First-principles data

Q: What does DFT-r2SCAN give for Cu$_3$In$_3$O$_8$ in P2$_1$/c, monoclinic?
A: The magnetic moment per atom is 0.0 μ_B/atom.

Task: estimate the r²SCAN + SOC result for ScZrMnCo$_3$ in R3m, rhombohedral.
Answer: μ$_{orb}$ of Co (spins ∥ c) 0.077 μB

Q: What does r²SCAN+rVV10 give for Y$_6$PtTe$_2$ in P-62m, hexagonal?
A: The logarithmic volume derivative of the magnetic moment is 1.17 and the modulus of hydrostatic compression is 66.1 GPa.

Q: What does DFT-r2SCAN give for Al$_4$CON$_2$(110) in I-42m, tetragonal (outermost layer Al$_2$N$_2$, subsurface Al$_2$CO, from the bulk band edges)?
A: The surface ionisation energy is 5.3 eV.

Q: What does r²SCAN+rVV10 give for an Ag(100)/Nb$_5$B$_6$(010) stack?
A: The work per unit area to separate the interface into two free surfaces is 2.69 J/m2, the shortest distance across the interface is 2.73 Å and the ΔΦ (Ag relative to Nb$_5$B$_6$) is 0.284 eV.

Q: What does DFT-r2SCAN give for FePd8Zn2 in Immm?
A: The Pd–Zn nearest-neighbor distance is 2.57 Å and the Fe–Pd nearest-neighbor distance is 2.65 Å.

Task: estimate the DFT-r2SCAN result for La$_2$CrGa$_6$(110) in Fm-3m, cubic (12.6 Å thick) (remark: not the ground state).
Answer: D(E) averaged from about 0.2 eV below to about 0.2 eV above E$_F$ 0.434 states/eV per atom, spin polarisation of the electronic states near the Fermi level 8.14 % and largest local spin magnetic moment μ$_{spin}$ 3.769 μB

Task: estimate the DFT-r2SCAN result for CoSn2 in Fm-3m.
Answer: modulus of elasticity in shear 43.5 GPa, Young's modulus (Y) 115 GPa, transverse contraction ratio 0.32, D$_{calc}$ 8.50 g/cm³, modulus of hydrostatic compression 104 GPa and A$_U$ 0.20